{"compound": "SrCa2TeO6", "space_group": "P2_1/c, #14", "method": "DFT (r2SCAN)", "B/G": 1.79, "longitudinal speed of sound [km s⁻¹]": 6.34, "speed of sound (transverse waves) [km s⁻¹]": 3.59, "average speed of sound [km s⁻¹]": 3.99, "Debye temperature (ΘD) [K]": 495, "κ_min [W/m·K]": 1.3}
{"compound": "La3IrC4", "space_group": "C2/m, #12", "method": "DFT (r2SCAN)", "remark": "metallic, and in good metals electrons carry most of the heat", "B/G": 2.98, "longitudinal speed of sound [km s⁻¹]": 4.38, "speed of sound (transverse waves) [km s⁻¹]": 2.11, "average speed of sound [km s⁻¹]": 2.37, "Debye temperature (ΘD) [K]": 269, "κ_min [W/m·K]": 0.70}
{"compound": "YBiSe3", "space_group": "P21/m", "method": "r2SCAN+rVV10", "B/G": 1.95, "longitudinal speed of sound [km s⁻¹]": 3.13, "speed of sound (transverse waves) [km s⁻¹]": 1.73, "average speed of sound [km s⁻¹]": 1.93, "Debye temperature (ΘD) [K]": 185, "κ_min [W/m·K]": 0.38}
{"compound": "BaSm2S4", "space_group": "Pnma, #62", "method": "r2SCAN+rVV10", "B/G": 1.80, "longitudinal speed of sound [km s⁻¹]": 4.37, "speed of sound (transverse waves) [km s⁻¹]": 2.47, "average speed of sound [km s⁻¹]": 2.74, "Debye temperature (ΘD) [K]": 274, "κ_min [W/m·K]": 0.58}
{"compound": "reedmergnerite (NaSi3BO8)", "method": "DFT (r2SCAN)", "B/G": 1.51, "longitudinal speed of sound [km s⁻¹]": 7.20, "speed of sound (transverse waves) [km s⁻¹]": 4.27, "average speed of sound [km s⁻¹]": 4.72, "Debye temperature (ΘD) [K]": 627, "κ_min [W/m·K]": 1.7}
{"compound": "Ag5Zn6", "space_group": "Immm, #71", "method": "DFT (r2SCAN)", "remark": "metallic, and in good metals electrons carry most of the heat", "B/G": 3.92, "longitudinal speed of sound [km s⁻¹]": 3.81, "speed of sound (transverse waves) [km s⁻¹]": 1.66, "average speed of sound [km s⁻¹]": 1.88, "Debye temperature (ΘD) [K]": 222, "κ_min [W/m·K]": 0.63}
{"compound": "Mg4Ag2Ga5", "space_group": "P2/m, #10", "method": "DFT (r2SCAN)", "remark": "metallic, and in good metals electrons carry most of the heat", "B/G": 2.61, "longitudinal speed of sound [km s⁻¹]": 4.19, "speed of sound (transverse waves) [km s⁻¹]": 2.11, "average speed of sound [km s⁻¹]": 2.36, "Debye temperature (ΘD) [K]": 267, "κ_min [W/m·K]": 0.68}
{"compound": "C12H8CuN5S2", "space_group": "P-1, #2", "method": "r2SCAN+rVV10", "B/G": 2.42, "longitudinal speed of sound [km s⁻¹]": 3.40, "speed of sound (transverse waves) [km s⁻¹]": 1.75, "average speed of sound [km s⁻¹]": 1.96, "Debye temperature (ΘD) [K]": 259, "κ_min [W/m·K]": 0.76}
{"compound": "FePS3", "space_group": "C2/m, #12", "method": "r2SCAN+rVV10", "B/G": 1.70, "longitudinal speed of sound [km s⁻¹]": 4.57, "speed of sound (transverse waves) [km s⁻¹]": 2.62, "average speed of sound [km s⁻¹]": 2.92, "Debye temperature (ΘD) [K]": 323, "κ_min [W/m·K]": 0.76}
{"compound": "C6H12CaMnO12", "space_group": "C2/c", "method": "r2SCAN+U+rVV10", "B/G": 2.29, "longitudinal speed of sound [km s⁻¹]": 4.95, "speed of sound (transverse waves) [km s⁻¹]": 2.60, "average speed of sound [km s⁻¹]": 2.91, "Debye temperature (ΘD) [K]": 414, "κ_min [W/m·K]": 1.3}
{"compound": "Bi2Sb2Te3Se3", "space_group": "R3m, #160", "method": "r2SCAN+rVV10", "B/G": 1.61, "longitudinal speed of sound [km s⁻¹]": 2.92, "speed of sound (transverse waves) [km s⁻¹]": 1.71, "average speed of sound [km s⁻¹]": 1.89, "Debye temperature (ΘD) [K]": 179, "κ_min [W/m·K]": 0.36}
{"compound": "Ni9CuAl2", "space_group": "P4/mmm, #123", "method": "DFT (r2SCAN)", "remark": "metallic, and in good metals electrons carry most of the heat", "B/G": 2.16, "longitudinal speed of sound [km s⁻¹]": 6.32, "speed of sound (transverse waves) [km s⁻¹]": 3.38, "average speed of sound [km s⁻¹]": 3.77, "Debye temperature (ΘD) [K]": 507, "κ_min [W/m·K]": 1.5}
{"compound": "glaserite-type Rb3NaRu2O8", "method": "DFT (r2SCAN)", "B/G": 1.75, "longitudinal speed of sound [km s⁻¹]": 3.60, "speed of sound (transverse waves) [km s⁻¹]": 2.05, "average speed of sound [km s⁻¹]": 2.28, "Debye temperature (ΘD) [K]": 259, "κ_min [W/m·K]": 0.62}
{"compound": "HfTaB3", "space_group": "Cmcm, #63", "method": "DFT (r2SCAN)", "remark": "metallic, and in good metals electrons carry most of the heat", "B/G": 1.16, "longitudinal speed of sound [km s⁻¹]": 6.90, "speed of sound (transverse waves) [km s⁻¹]": 4.38, "average speed of sound [km s⁻¹]": 4.81, "Debye temperature (ΘD) [K]": 656, "κ_min [W/m·K]": 1.8}
{"compound": "LaMg4Pt", "space_group": "Pmma", "method": "DFT (r2SCAN)", "remark": "metallic, and in good metals electrons carry most of the heat", "B/G": 2.04, "longitudinal speed of sound [km s⁻¹]": 4.11, "speed of sound (transverse waves) [km s⁻¹]": 2.23, "average speed of sound [km s⁻¹]": 2.49, "Debye temperature (ΘD) [K]": 258, "κ_min [W/m·K]": 0.58}
{"compound": "BaDy2CoO5", "space_group": "Immm, #71", "method": "r2SCAN+U", "B/G": 2.03, "longitudinal speed of sound [km s⁻¹]": 5.47, "speed of sound (transverse waves) [km s⁻¹]": 2.98, "average speed of sound [km s⁻¹]": 3.33, "Debye temperature (ΘD) [K]": 413, "κ_min [W/m·K]": 1.1}